Calculated properties

crystal & symmetry & method & result \\
\hline
C₁₁H₆Li₂N₆O & Ima2 & r²SCAN+rVV10 & C–H nearest-neighbor distance 1.09 Å; C–N nearest-neighbor distance 1.16 Å; C–O nearest-neighbor distance 1.23 Å; shortest C–C bond length 1.39 Å; Li–N nearest-neighbor distance 1.97 Å \\
ErPtIn & P6̄2m & r²SCAN & Pt–In nearest-neighbor distance 2.75 Å; Er–Pt nearest-neighbor distance 2.99 Å \\